First-principles data

At the HSE06 + spin-orbit coupling level, the In0.3125Ga0.6875As0.5Sb0.5–InP heterointerface, strained to InP (001) shows a conduction band offset of InP with respect to In0.3125Ga0.6875As0.5Sb0.5 of -0.0280 eV, a valence band offset of In0.3125Ga0.6875As0.5Sb0.5 with respect to InP of 0.944 eV, a calculated band gap of In0.3125Ga0.6875As0.5Sb0.5 of 0.469 eV and a calculated band gap of InP of 1.38 eV.

At the HSE06 + spin-orbit coupling level, the AlP–Al0.875Ga0.125As0.3125P0.6875 heterointerface, strained to Al0.6875Ga0.3125P (001) shows a conduction band offset of Al0.875Ga0.125As0.3125P0.6875 with respect to AlP of 0.110 eV, a valence band offset of AlP with respect to Al0.875Ga0.125As0.3125P0.6875 of -0.368 eV, a calculated band gap of AlP of 2.237 eV and a calculated band gap of Al0.875Ga0.125As0.3125P0.6875 of 1.979 eV.

According to HSE06 + spin-orbit coupling, the CdSe–ZnTe0.6875Se0.3125 heterointerface, strained to ZnTe (001) has a conduction band offset of ZnTe0.6875Se0.3125 with respect to CdSe of 0.926 eV, a valence band offset of CdSe with respect to ZnTe0.6875Se0.3125 of -0.665 eV, a calculated band gap of CdSe of 1.38 eV and a calculated band gap of ZnTe0.6875Se0.3125 of 1.64 eV.

At the HSE06 + spin-orbit coupling level, the Ge–ZnS0.25Se0.625Te0.125 heterointerface, strained to Ge (110) (remark: this method failed a lab check: barrier for electrons) shows a conduction band offset of ZnS0.25Se0.625Te0.125 with respect to Ge of 0.0453 eV.

At the HSE06 + spin-orbit coupling level, the Al0.0625Ga0.9375P0.5Sb0.5–Ge heterointerface, strained to GaAs (110) (remark: this method failed a lab check: barrier for electrons) shows a conduction band offset of Ge with respect to Al0.0625Ga0.9375P0.5Sb0.5 of -0.112 eV.

At the HSE06 + spin-orbit coupling level, In0.3125Ga0.6875As0.25Sb0.75/GaSb on GaSb(001) shows a conduction band offset of GaSb with respect to In0.3125Ga0.6875As0.25Sb0.75 of 0.351 eV, a valence band offset of In0.3125Ga0.6875As0.25Sb0.75 with respect to GaSb of -0.075 eV, a calculated band gap of In0.3125Ga0.6875As0.25Sb0.75 of 0.313 eV and a calculated band gap of GaSb of 0.589 eV.

At the HSE06 + spin-orbit coupling level, AlP0.875Sb0.125/AlP0.75Sb0.25 on AlP0.8125Sb0.1875(001) shows a conduction band offset of AlP0.75Sb0.25 with respect to AlP0.875Sb0.125 of 0.0716 eV, a valence band offset of AlP0.875Sb0.125 with respect to AlP0.75Sb0.25 of -0.276 eV, a calculated band gap of AlP0.875Sb0.125 of 1.69 eV and a calculated band gap of AlP0.75Sb0.25 of 1.48 eV.

According to a dielectric-dependent hybrid + spin-orbit coupling, the Y0.5Bi0.5Sc0.75In0.25O3–LaIn0.5Al0.5O3 heterointerface, strained to Y0.5Bi0.5Sc0.75In0.25O3 (001) (remark: this method failed a lab check: barrier for electrons) has a conduction band offset of LaIn0.5Al0.5O3 with respect to Y0.5Bi0.5Sc0.75In0.25O3 of 1.168 eV.

According to HSE06 + spin-orbit coupling, the Ge0.75Si0.25–Si0.5Ge0.375Sn0.125 heterointerface, strained to Ge (001) has a conduction band offset of Si0.5Ge0.375Sn0.125 with respect to Ge0.75Si0.25 of -0.0790 eV, a valence band offset of Ge0.75Si0.25 with respect to Si0.5Ge0.375Sn0.125 of 0.104 eV, a calculated band gap of Ge0.75Si0.25 of 0.788 eV and a calculated band gap of Si0.5Ge0.375Sn0.125 of 0.813 eV.

At the a dielectric-dependent hybrid + spin-orbit coupling level, K0.5Na0.5TaO3/LaGa0.5Sc0.5O3 on SrTiO3(001) (remark: this method failed a lab check: barrier for electrons) shows a conduction band offset of LaGa0.5Sc0.5O3 with respect to K0.5Na0.5TaO3 of 2.922 eV.

According to HSE06 + spin-orbit coupling, the Mg0.5Zn0.5Se–Ge heterointerface, strained to Ge (110) (remark: this method failed a lab check: barrier for electrons) has a conduction band offset of Ge with respect to Mg0.5Zn0.5Se of -0.216 eV.

At the a dielectric-dependent hybrid + spin-orbit coupling level, Sr0.5Ca0.5Hf0.5Sn0.5O3/LaGa0.25Sc0.75O3 on LaGa0.25Sc0.75O3(001) (remark: this method failed a lab check: barrier for electrons) shows a conduction band offset of LaGa0.25Sc0.75O3 with respect to Sr0.5Ca0.5Hf0.5Sn0.5O3 of 0.281 eV.

At the HSE06 + spin-orbit coupling level, the AlSb0.9375As0.0625–InAs heterointerface, strained to InAs (110) shows a conduction band offset of InAs with respect to AlSb0.9375As0.0625 of -1.345 eV, a valence band offset of AlSb0.9375As0.0625 with respect to InAs of 0.218 eV, a calculated band gap of AlSb0.9375As0.0625 of 1.426 eV and a calculated band gap of InAs of 0.300 eV.

At the a dielectric-dependent hybrid + spin-orbit coupling level, the BiLu0.75Al0.25O3–PbHfO3 heterointerface, strained to BaSnO3 (001) (remark: this method failed a lab check: barrier for electrons) shows a conduction band offset of PbHfO3 with respect to BiLu0.75Al0.25O3 of 0.094 eV.

According to HSE06 + spin-orbit coupling, AlAs0.125Sb0.875/In0.625Ga0.375As0.625Sb0.375 on InAs(110) has a conduction band offset of In0.625Ga0.375As0.625Sb0.375 with respect to AlAs0.125Sb0.875 of -1.077 eV, a valence band offset of AlAs0.125Sb0.875 with respect to In0.625Ga0.375As0.625Sb0.375 of -0.154 eV, a calculated band gap of AlAs0.125Sb0.875 of 1.487 eV and a calculated band gap of In0.625Ga0.375As0.625Sb0.375 of 0.256 eV.

At the HSE06 + spin-orbit coupling level, the Ga0.5625Al0.4375Sb–Ga0.9375Al0.0625Sb heterointerface, strained to InAs (001) shows a conduction band offset of Ga0.9375Al0.0625Sb with respect to Ga0.5625Al0.4375Sb of -0.299 eV, a valence band offset of Ga0.5625Al0.4375Sb with respect to Ga0.9375Al0.0625Sb of -0.163 eV, a calculated band gap of Ga0.5625Al0.4375Sb of 1.113 eV and a calculated band gap of Ga0.9375Al0.0625Sb of 0.652 eV.